Computed values

* Rb3FeO3 (C2/m), temperature: 300 K: r²SCAN+U 50% thermal conductivity accumulation frequency at 100 nm grain size 42 1/cm, 90% thermal conductivity accumulation frequency at 100 nm grain size 293 1/cm
* Ti5Si4 (P41212), at 600 K: r2SCAN ω at 50% κph accumulation 91 1/cm, ω at 90% κph accumulation 162 1/cm
* Mn2FeSi (F-43m): r2SCAN (remark: not the ground state) mean atomic volume 12.0 Å³ per atom
* BaTeO3(010) surface (P21/m), top layer O, then BaTeO, from the bulk band edges: r2SCAN surface ionisation energy 6.01 eV
* amorphous Al0.68Ti0.2Si0.12O1.66: r²SCAN+rVV10 (remark: a learned potential made the glass; this method failed its lab check; its conductivities tend to be low) Allen-Feldman thermal conductivity at 300 K 1.33 W/(m·K), thermal diffusivity α at 300 K 0.544 mm²/s
* ZrP2S6 (Fdd2): r²SCAN and r²SCAN+rVV10 clamped-ion dielectric permittivity ε(∞) 4.95, ionic part of the relative permittivity 3.07, refractive index 2.23, birefringence Δn 0.419, normal-incidence reflectivity from ε∞ 0.144, high-frequency polarizability α∞ 32.3 Å³ per formula unit
* Sn3Ge3Se5Te (P4mm), +1.6% biaxial strain in the (001) plane: PBEsol mean atomic volume 25.6 Å³ per atom
* Ru2CuAl3 (Cmmm): SevenNet-l3i5 (machine-learned potential) softest optical mode frequency at q = 0 (negative if unstable) 116.9 1/cm